First-principles data

Calculations on Sr2CaPd7Pt2 (R-3m) with r2SCAN yield a ⟨q_Bader⟩(Sr) of 1.34 e, a ⟨q_Bader⟩(Ca) of 1.48 e, a ⟨q_Bader⟩(Pd) of -0.44 e and a ⟨q_Bader⟩(Pt) of -0.52 e.

With r2SCAN + spin-orbit coupling, we obtain for electrons in sillenite-type Bi12GeO20 a max. power factor/τ (T = 300 K) of 6.5 ×10¹⁰ W/(m K² s), a max. power factor/τ (T = 600 K) of 14 ×10¹⁰ W/(m K² s) and a max. power factor/τ (T = 900 K) of 19 ×10¹⁰ W/(m K² s).

With PET-MAD-S 1.6 (machine-learned potential), we obtain for monoclinic Ag5Sn (C2, #5) (biaxial ε_∥ = -2%, (100) plane) a lowest q = 0 optical phonon frequency ν_opt (minus sign if imaginary) of 63.42 1/cm.

Calculations on hexagonal Ba3Ir2O9 (P6_3/mmc, #194) with r2SCAN yield a largest atomic magnetic moment of 0.96 μB and a magnetic polarization J of 0.00 T.